calcium technetium oxide (CaTcO3) (Pnma)
functional: r²SCAN
constant-volume heat capacity at 50 K: 10.0 J/(mol K)
constant-volume heat capacity at 100 K: 37.5 J/(mol K)
constant-volume heat capacity at 200 K: 78.0 J/(mol K)
constant-volume heat capacity at 298 K: 97.5 J/(mol K)
constant-volume heat capacity at 600 K: 116.5 J/(mol K)
constant-volume heat capacity at 1000 K: 121.5 J/(mol K)

BaLaAgO3 (P21/m)
functional: r²SCAN
constant-volume heat capacity at 50 K: 46.2 J/(mol K)
constant-volume heat capacity at 100 K: 81.0 J/(mol K)
constant-volume heat capacity at 200 K: 117.6 J/(mol K)
constant-volume heat capacity at 298 K: 132.6 J/(mol K)
constant-volume heat capacity at 600 K: 144.6 J/(mol K)
constant-volume heat capacity at 1000 K: 147.6 J/(mol K)

A15 W
functional: r²SCAN
constant-volume heat capacity at 50 K: 6.8 J/(mol K)
constant-volume heat capacity at 100 K: 16.6 J/(mol K)
constant-volume heat capacity at 200 K: 22.4 J/(mol K)
constant-volume heat capacity at 298 K: 23.7 J/(mol K)
constant-volume heat capacity at 600 K: 24.6 J/(mol K)
constant-volume heat capacity at 1000 K: 24.8 J/(mol K)
observed: W (Im-3m): heat capacity 23.9 J/(mol K) (298 K)

calcium iron oxide (Ca2Fe2O7) (Imma)
functional: r2SCAN+U
constant-volume heat capacity at 50 K: 23 J/(mol K)
constant-volume heat capacity at 100 K: 78 J/(mol K)
constant-volume heat capacity at 200 K: 169 J/(mol K)
constant-volume heat capacity at 298 K: 214 J/(mol K)
constant-volume heat capacity at 600 K: 257 J/(mol K)
constant-volume heat capacity at 1000 K: 267 J/(mol K)

ClOSc (Pmmn)
functional: r2SCAN+rVV10
constant-volume heat capacity at 50 K: 11.4 J/(mol K)
constant-volume heat capacity at 100 K: 27.6 J/(mol K)
constant-volume heat capacity at 200 K: 50.7 J/(mol K)
constant-volume heat capacity at 298 K: 61.2 J/(mol K)
constant-volume heat capacity at 600 K: 70.8 J/(mol K)
constant-volume heat capacity at 1000 K: 73.2 J/(mol K)

titanium selenide (Ti5Se4) (I4/m)
functional: r²SCAN
constant-volume heat capacity at 50 K: 43.2 J/(mol K)
constant-volume heat capacity at 100 K: 122.4 J/(mol K)
constant-volume heat capacity at 200 K: 188.1 J/(mol K)
constant-volume heat capacity at 298 K: 207.0 J/(mol K)
constant-volume heat capacity at 600 K: 219.6 J/(mol K)
constant-volume heat capacity at 1000 K: 223.2 J/(mol K)

NiSiTe (Pca21)
functional: r²SCAN
constant-volume heat capacity at 50 K: 14.7 J/(mol K)
constant-volume heat capacity at 100 K: 39.6 J/(mol K)
constant-volume heat capacity at 200 K: 61.8 J/(mol K)
constant-volume heat capacity at 298 K: 68.4 J/(mol K)
constant-volume heat capacity at 600 K: 73.2 J/(mol K)
constant-volume heat capacity at 1000 K: 74.1 J/(mol K)

ClF3Sn2 (P213)
functional: r²SCAN
constant-volume heat capacity at 50 K: 52.8 J/(mol K)
constant-volume heat capacity at 100 K: 90.6 J/(mol K)
constant-volume heat capacity at 200 K: 125.4 J/(mol K)
constant-volume heat capacity at 298 K: 136.8 J/(mol K)
constant-volume heat capacity at 600 K: 146.4 J/(mol K)
constant-volume heat capacity at 1000 K: 148.2 J/(mol K)